Calculated properties

FeRe2O8 (C2/m) was studied in r2SCAN+U+rVV10, where its magnetic moment equals 0.4 μ_B/atom.
VSn4Zn3P16O48 (P2) was studied in r2SCAN (remark: the magnetic order is undecided), where its magnetic moment equals 0.0 μ_B/atom.
Be4P2S (P42/nmc) was studied in r2SCAN+rVV10, where its magnetic moment equals 0.0 μ_B/atom.
Within r2SCAN, GaSc2As (Cmcm) is found to have a magnetic moment of 0.0 μ_B/atom.
KCuBr2F (P21/m) was studied in r2SCAN+U+rVV10, where its magnetic moment equals 0.0 μ_B/atom.
NbAs2 (niobium diarsenide) (C2/m) was studied in r2SCAN, where its magnetic moment equals 0.0 μ_B/atom.
Within r2SCAN+U, Sn2CeNaCl8 (P-1) is found to have a magnetic moment of 0.1 μ_B/atom.
Within r2SCAN, Sn2Co2Ca2C (C2/m) is found to have a magnetic moment of 0.0 μ_B/atom.
MnCdS2 (P-4m2) (on the lattice of MnCoS2) was studied in vdW-DF-cx, where its magnetic moment equals 1.0 μ_B/atom.
Co2TaHfH6 (Amm2) was studied in r2SCAN, where its magnetic moment equals 0.0 μ_B/atom.
Within r2SCAN, V2ZrSiC4 (P3m1) (on the lattice of ZrMo2SiC4) is found to have a magnetic moment of 0.2 μ_B/atom.
Co3IrRu3 (R3m) was studied in r2SCAN, where its magnetic moment equals 1.0 μ_B/atom.
LiCuMg3Ni3O8 (C2/m) was studied in r2SCAN+U, where its magnetic moment equals 0.2 μ_B/atom.
Within r2SCAN, MoHf4C4 (I4/m) is found to have a magnetic moment of 0.0 μ_B/atom.
Within PBEsol, SnCdEu(10-10) (P63mc) (4.2 Å film) is found to have a magnetic moment of 2.4 μ_B/atom.
Within r2SCAN, Ga2NiCo (P4/mmm) is found to have a magnetic moment of 0.2 μ_B/atom.
Within r2SCAN, Ba6Ge2O (P21/c) is found to have a magnetic moment of 0.0 μ_B/atom.
Ni2Y5 (C2/c) was studied in r2SCAN, where its magnetic moment equals 0.0 μ_B/atom.
ZnBa4 (I4/mmm) was studied in r2SCAN, where its magnetic moment equals 0.0 μ_B/atom.
Within r2SCAN, Ti2PdTe4 (C2/m) is found to have a magnetic moment of 0.0 μ_B/atom.
Within r2SCAN+U, Y2Mo3O12 (yttrium molybdate) (C2/c) is found to have a magnetic moment of 0.0 μ_B/atom.
Ir3GdO6 (C2/m) was studied in r2SCAN (remark: the magnetic order is undecided), where its magnetic moment equals 0.7 μ_B/atom.
Within TM, V2NbSe4Te2 (P3m1) (on the lattice of NbMo2Se4Te2) is found to have a magnetic moment of 0.1 μ_B/atom.
La2FeGaC (P4/mmm) (on the lattice of Sc2FeGaC) was studied in r2SCAN+rVV10, where its magnetic moment equals 0.1 μ_B/atom.